Computed values

At the r2SCAN level, the (0 1 0) surface of Hf2CuSi4 (Cmcm) (terminated by Si over Hf) shows a scalar surface stress ½ Tr f (positive if tensile) of 0.6 N/m.

At the r2SCAN level, the (0001) surface of Ti2CS MAX phase (terminated by a half-occupied layer of S over Ti) shows a scalar surface stress ½ Tr f (positive if tensile) of 1.8 N/m.

At the r2SCAN level, the (1 1 0) surface of bilayer ruthenate Ca3Ru2O7 (terminated by O (out of CaO) over Ca (out of CaO) and O) shows a scalar surface stress ½ Tr f (positive if tensile) of 0.5 N/m.

At the r2SCAN level, the (1 0 0) surface of Bi2GaO5 (C2/c) (terminated by O over Bi) shows a scalar surface stress ½ Tr f (positive if tensile) of 1.4 N/m.

At the r2SCAN level, the (1 0 0) surface of LaNi2AsN (Cmcm) (terminated by LaNi2AsN over LaNi2AsN) shows a scalar surface stress ½ Tr f (positive if tensile) of 0.9 N/m.

At the r2SCAN level, the (1 0 1) surface of Ho3Al2 (P4_2/mnm) (terminated by Ho over Al) shows a scalar surface stress ½ Tr f (positive if tensile) of 0.9 N/m.

At the r2SCAN+rVV10 level, the (1 0 0) surface of AsTe (Fm-3m) (terminated by AsTe over AsTe) shows a scalar surface stress ½ Tr f (positive if tensile) of 0.3 N/m.

At the r2SCAN+U level, the (1 1 1) surface of wolframite-type NiMoO4 (terminated by O over O and O) shows a scalar surface stress ½ Tr f (positive if tensile) of 0.9 N/m.

At the r2SCAN level, the (0001) surface of C40 VSi2 (terminated by VSi2 over VSi2) shows a scalar surface stress ½ Tr f (positive if tensile) of 3.4 N/m.

At the r2SCAN level, the (0 1 0) surface of CaGa (Cmcm) (terminated by Ca over Ga) shows a scalar surface stress ½ Tr f (positive if tensile) of 0.9 N/m.

At the r2SCAN+rVV10 level, the (1 0 2) surface of RbSn2Br5 (I4/mcm) (terminated by Sn over Br) shows a scalar surface stress ½ Tr f (positive if tensile) of 0.0 N/m.

At the r2SCAN level, the (10-12) surface of LaPd2In (P6_3/mmc) (terminated by Pd over LaPd) shows a scalar surface stress ½ Tr f (positive if tensile) of 0.7 N/m.

At the r2SCAN level, the (111) surface of Sr2Ir5B4 (Fmmm) (ending in half a plane of Ir over Sr) shows a scalar surface stress ½ Tr f (positive if tensile) of 1.8 N/m.

At the r2SCAN level, the (1 0 3) surface of TbAu2Si2 (I4/mmm) (terminated by Au over Si) shows a scalar surface stress ½ Tr f (positive if tensile) of 1.9 N/m.

At the r2SCAN level, the (1 1 0) surface of β-WO3 (Pbcn) (terminated by WO over 2 O) shows a scalar surface stress ½ Tr f (positive if tensile) of 1.9 N/m.

At the r2SCAN level, the (1 1 0) surface of Sc2Ni2Sn (P4/mbm) (terminated by a half-occupied layer of Sn over Sc) shows a scalar surface stress ½ Tr f (positive if tensile) of 1.4 N/m.

At the r2SCAN+U level, the (0 0 1) surface of α-CoV2O6 (C2/m) (terminated by O over V) shows a scalar surface stress ½ Tr f (positive if tensile) of 3.8 N/m.

According to r2SCAN+rVV10, the (1 1 0) surface of Cs2SiAs2 (Ibam) (terminated by Cs over As) (remark: The ionisation energy lies outside the usual range, so it may be wrong) has a scalar surface stress ½ Tr f (positive if tensile) of 0.2 N/m.

According to r2SCAN, the (0 0 1) surface of Nb3Au2 (I4/mmm) (terminated by Au over Nb) has a scalar surface stress ½ Tr f (positive if tensile) of 3.3 N/m.

According to r2SCAN, the (111) surface of CuCr2S4 (Fd-3m) (ending in half a plane of Cr over Cu) has a scalar surface stress ½ Tr f (positive if tensile) of -0.4 N/m.

According to r2SCAN, the (01-15) surface of alpha-AgGaO2 (R-3m) (terminated by a half-occupied layer of Ag over O) has a scalar surface stress ½ Tr f (positive if tensile) of 1.1 N/m.

At the r2SCAN level, the (0001) surface of Ti3O (P-31c) (terminated by a half-occupied layer of O over 3 Ti) shows a scalar surface stress ½ Tr f (positive if tensile) of 0.5 N/m.

At the r2SCAN level, the (01-18) surface of ZrNb3C4 (R-3m) (terminated by ZrNb3C4 over ZrNb3C4) shows a scalar surface stress ½ Tr f (positive if tensile) of 3.3 N/m.

At the r2SCAN+rVV10 level, the (0 0 1) surface of SrGe2F6 (C2/m) (terminated by Ge over F) shows a scalar surface stress ½ Tr f (positive if tensile) of 0.6 N/m.